crystal	symmetry	theory	remark	magnetic moment [μB/formula unit]
D022 Pd3Ta	-	HSEsol	-	0.00
monoclinic Mg3Mn3CoO8 (magnesium manganese cobalt oxide)	C2/m, no. 12	DFT-r2SCAN	another spin order may be lower	4.29
Ac2CuSiH3	R3m	DFT-r2SCAN	-	0.00
triclinic Ca6Zr7TcB14O42	P1, no. 1	DFT-r2SCAN	the magnetic order is undecided	1.00
In2SiTe	I-42d	DFT-r2SCAN	-	0.00
double perovskite FeNaCs2Cl6	Fm-3m, no. 225	optB88-vdW	in its own antiferromagnetic order	0.00
Lu2ScNiC4	Immm	DFT-r2SCAN	-	0.00
tetragonal W-Co compound WCo7	P4/mmm, no. 123	DFT-PBEsol	another spin order may be lower	8.04
tetragonal LaAsO4	I41/a, no. 88	DFT-HSE06	-	0.00
orthorhombic GaBeAsTe	Pmm2, no. 25	r2SCAN+rVV10	-	0.00
Rb2MnMoN4	C2	DFT-r2SCAN	-	0.99
monoclinic Tl2Ti2V2O11 (thallium titanium vanadium oxide)	C2/m, no. 12	DFT-r2SCAN	another spin order may be lower	1.63
orthorhombic Sc2Ge3Cl	Cmcm, no. 63	r2SCAN+rVV10	-	0.00
monoclinic LaSbO4	C2/c, no. 15	DFT-r2SCAN	-	0.00
rhombohedral SrMoF6 (strontium molybdenum fluoride)	R-3, no. 148	DFT-r2SCAN	-	2.0
MgCrO4	I-4	r2SCAN0	-	0.00
cubic KMnCrF6 (potassium manganese chromium fluoride)	F-43m, no. 216	r2SCAN+U	-	8.00
layered MnLi2O3	-	r2SCAN+U	-	0.00
KWF6	P-1	r2SCAN+U	-	1.00
NaBaSn2	Pnma	r2SCAN+rVV10	-	0.00
LiPa3S8	Amm2	r2SCAN+rVV10	-	0.00
trigonal Fe-Pt compound Fe3Pt2	P-3m1, no. 164	DFT-r2SCAN	another spin order may be lower	10.60
B2 ThSe	-	DFT-r2SCAN	-	0.00
Cs2PbNiF6	Fm-3m	r2SCAN+U	-	0.00